| formula | symmetry | theory | result |
|---|---|---|---|
| monoclinic Ag1 Au1 In2 Zr8 | C2/m | PET-MAD-S 1.6 (machine-learned potential) | volume of the unit cell 517.3 Å³; number of formula units Z 2; volume per atom 21.55 Å³ |
| tetragonal Sb1 Ta1 Ti2 | P4/mmm | MACE-MPA-0 (machine-learned potential) | volume of the unit cell 72.65 Å³; number of atoms in the cell 4 |